triclinic MgBePb$_2$P$_2$As$_2$ [P1]
functional: SG4
unit cell volume (Z = 1): 194.0 Å³

rhombohedral Ba$_3$MgUS$_6$ (barium magnesium uranium sulfide) [R-3c]
functional: r2SCAN+rVV10
unit cell volume (hexagonal axes, Z = 6): 1725 Å³

tetragonal CsTl$_4$Br$_5$ (cesium thallium bromide) [P4/m]
functional: PBE
unit cell volume: 353.8 Å³
number of formula units Z: 1
volume per atom: 35.38 Å³

hexagonal Nb$_4$NiInC$_2$ (niobium nickel indium carbide) [P-6m2]
functional: MACE-MPA-0 (machine-learned potential)
unit cell volume: 119.4 Å³
number of atoms in the cell: 8

cubic K$_6$OTe$_2$ [Fm-3m]
functional: r2SCAN
unit cell volume: 1217 Å³
number of atoms in the cell: 36
volume per atom: 33.80 Å³

rhombohedral LaAuO$_3$ (lanthanum gold oxide) [R-3c]
functional: AM05
unit cell volume (hexagonal axes): 409.6 Å³
number of formula units Z: 6

PmScSiO5 [Pbca]
functional: r2SCAN
unit cell volume (Z = 8): 787.2 Å³
volume per atom: 12.30 Å³

tetragonal CdZnS$_2$ (cadmium zinc sulfide) [P-4m2]
functional: Stillinger-Weber (force field)
unit cell volume (4 atoms): 88.63 Å³
volume per atom: 22.16 Å³

cubic BaTiO$_3$ [Pm-3m]
functional: PBEsol
unit cell volume (5 atoms): 62.98 Å³

tetragonal Ta$_2$MoAlN$_2$ (tantalum molybdenum aluminum nitride) [P4/nmm]
functional: LDA
unit cell volume: 142.9 Å³
number of formula units Z: 2

Sr3LaScN4 [P21/c, no. 14]
functional: r2SCAN+rVV10
unit cell volume (36 atoms): 684.7 Å³

hexagonal In$_3$AsO$_4$ [P6$_3$]
functional: SevenNet-0 (machine-learned potential)
unit cell volume: 347.0 Å³
number of formula units Z: 2

Zr2Nb3Se [P4/nmm]
functional: r2SCAN
unit cell volume (Z = 2): 244.1 Å³
volume per atom: 20.34 Å³

α″-Fe$_8$N
functional: MEAM (force field)
unit cell volume: 203.5 Å³
number of formula units Z: 2

CaAg2 [C2/c]
functional: PBEsol
unit cell volume (12 atoms): 267.5 Å³

Sr2PF [Pmmn]
functional: r2SCAN
unit cell volume: 204.6 Å³
number of formula units Z: 2

CuCrO2 [C2/m]
functional: PBEsol
unit cell volume (8 atoms): 83.97 Å³

orthorhombic Eu$_3$Rh$_8$C$_6$ (europium rhodium carbide) [Fmmm]
functional: PBE+U
unit cell volume: 928.2 Å³
number of formula units Z: 4
volume per atom: 13.65 Å³

2H-NbS$_2$ [P6$_3$/mmc]
functional: PBE+D3(BJ)
unit cell volume (Z = 2): 112.4 Å³

tetragonal YBa$_2$Cu$_3$O$_6$
functional: PBEsol
unit cell volume: 172.7 Å³
number of formula units Z: 1
volume per atom: 14.39 Å³

VTaSiC3 [P3m1]
functional: PET-MAD-S 1.6 (machine-learned potential)
unit cell volume: 71.75 Å³
number of formula units Z: 1
volume per atom: 11.96 Å³

rhombohedral Ge$_4$SnTe$_5$ [R-3m]
functional: rev-vdW-DF2
unit cell volume (hexagonal axes, 30 atoms): 872.3 Å³

zinc blende HgSe [F-43m]
functional: HSEsol
unit cell volume: 227.4 Å³
number of atoms in the cell: 8

cubic intermetallic HfTiMoNi [F-43m]
functional: PBEsol
unit cell volume: 244.9 Å³
number of formula units Z: 4

orthorhombic La$_3$GeS$_2$ [Immm]
functional: PBEsol
unit cell volume: 314.7 Å³
number of formula units Z: 2

trigonal YSc$_2$N$_3$ (yttrium scandium nitride) [P-3m1]
functional: PBE
unit cell volume: 75.46 Å³
number of formula units Z: 1
volume per atom: 12.58 Å³

orthorhombic Al$_2$TiO$_5$ (aluminum titanium oxide) [Pnnm]
functional: HSE06
unit cell volume: 373.4 Å³
number of atoms in the cell: 32

tetragonal Mn$_5$B$_2$Ge [I4/mcm]
functional: PET-OMat-S (machine-learned potential)
unit cell volume: 331.3 Å³
number of atoms in the cell: 32

tetragonal intermetallic Ni$_5$Zn$_4$Sn [P4/mmm]
functional: PET-OMat-S (machine-learned potential)
unit cell volume (Z = 1): 128.2 Å³
volume per atom: 12.82 Å³

monoclinic CSi$_2$ [C2/m]
functional: GFN1-xTB (tight binding)
unit cell volume (12 atoms): 173.0 Å³

tetragonal CsVOF$_3$ [P42$_1$2]
functional: r2SCAN+rVV10
unit cell volume: 189.2 Å³
number of atoms in the cell: 12

Ag4TiGeS6 [P1]
functional: HSE06
unit cell volume (12 atoms): 273.2 Å³